First-principles data

With r2SCAN+SOC, we obtain for C$_7$H$_7$NO$_5$S (space group P$\bar{1}$, no. 2) a VB spin splitting of 0.00 meV, a valence-band spin-splitting constant of 0.00 eV Å, a SOC-induced conduction-band spin splitting of 0.00 meV and a spin-splitting parameter α of the conduction band of 0.00 eV Å.
With r2SCAN+SOC, we obtain for Bi$_2$Na$_8$Te (space group Immm, no. 71) a VB spin splitting of 0.00 meV, a valence-band spin-splitting constant of 0.00 eV Å, a SOC-induced conduction-band spin splitting of 0.00 meV and a spin-splitting parameter α of the conduction band of 0.00 eV Å.
Calculations on Cs2ZrSb2 (space group Ibam) with r2SCAN+SOC yield a VB spin splitting of 0.00 meV, a valence-band spin-splitting constant of 0.00 eV Å, a SOC-induced conduction-band spin splitting of 0.00 meV and a spin-splitting parameter α of the conduction band of 0.00 eV Å.
With r2SCAN+SOC, we obtain for SnCdRb$_2$Br$_6$ (space group R$\bar{3}$, no. 148) a VB spin splitting of 0.00 meV, a valence-band spin-splitting constant of 0.00 eV Å, a SOC-induced conduction-band spin splitting of 0.00 meV and a spin-splitting parameter α of the conduction band of 0.00 eV Å.
With r2SCAN+SOC, we obtain for NaPb2ICl4 (space group C2/m) a VB spin splitting of 0.00 meV, a valence-band spin-splitting constant of 0.00 eV Å, a SOC-induced conduction-band spin splitting of 0.00 meV and a spin-splitting parameter α of the conduction band of 0.00 eV Å.
With r2SCAN+SOC, we obtain for LaTiNbO6 (space group C2) a VB spin splitting of 7 meV and a SOC-induced conduction-band spin splitting of 2 meV.